Simulation summary

Within WC, SnCdS<sub>2</sub> (tin cadmium sulfide) in R-3m, No. 166 is found to have a unit cell volume (hexagonal axes, Z = 3) of 260.8 Å³ and a volume per atom of 21.74 Å³.